Simulation summary

* Ga3AlN4 (I-42m): HSE volume of the conventional unit cell (16 atoms) 177.9 Å³
* H3PO4 (P2_1/c, No. 14): BLYP (remark: it relaxed far from the starting structure) unit cell volume 597.4 Å³, number of atoms in the cell 32
* Ta6W5Mo (Immm): MACE-MPA-0 (machine-learned potential) volume of the conventional unit cell (Z = 2) 409.3 Å³
* Zn3Mg3S2Se4 (P3m1, No. 156): DFT-LDA unit-cell volume (12 atoms) 266.5 Å³